DFT results

| crystal | space group | theory | result |
|---|---|---|---|
| magnesium oxide MgO | - | PBE+D4 | cell volume (Z = 4) 77.17 Å³ |
| Rh2CuAl | P4/mmm | LDA | cell volume 50.16 Å³; number of formula units Z 1; volume per atom 12.54 Å³ |
| rock-salt AgBr | - | PET-MAD-S 1.6 (machine-learned potential) | cell volume (8 atoms) 194.6 Å³; volume per atom 24.33 Å³ |
| Mo4Cu3Pt intermetallic | #35 | PET-OMat-S (machine-learned potential) | cell volume (16 atoms) 228.3 Å³; volume per atom 14.27 Å³ |
| InGa35Se36 | P3m1 | HSE06+D3 | cell volume (Z = 1) 1712 Å³; volume per atom 23.78 Å³ |
| copper gallium silicide Cu6GaSi | #25 | r2SCAN | cell volume 94.96 Å³; number of formula units Z 1; volume per atom 11.87 Å³ |
| lanthanum ruthenium lead silicide LaRuPbSi | #11 | PBEsol | cell volume (Z = 2) 175.0 Å³; volume per atom 21.87 Å³ |
| LaVO3 | Imma | PBEsol | cell volume (20 atoms) 234.0 Å³ |
| vanadium chromium phosphide VCrP8 | #5 | PET-OMat-S (machine-learned potential) | cell volume 307.3 Å³; number of atoms in the cell 20 |
| Ag16BiMg7O32 | I-4 | r2SCAN | cell volume (112 atoms) 1307 Å³ |
| rubidium chromium tungsten oxide Rb2CrW5O18 | #65 | PBE+U | cell volume 745.7 Å³; number of formula units Z 2 |
| cobalt nickel silicide Co2NiSi6 | #69 | PBEsol | cell volume (36 atoms) 453.5 Å³; volume per atom 12.60 Å³ |
| lead nickel titanium oxide Pb7NiTi8O24 | #6 | B3LYP | cell volume 565.6 Å³; number of formula units Z 1; volume per atom 14.14 Å³ |
| As5P | #39 | LDA | cell volume 487.8 Å³; number of formula units Z 4; volume per atom 20.32 Å³ |
| In3Hg2Ag3Te6Se2 | #1 | r2SCAN | cell volume (Z = 1) 525.6 Å³ |
| CoScBC | #129 | r2SCAN | cell volume 85.60 Å³; number of formula units Z 2 |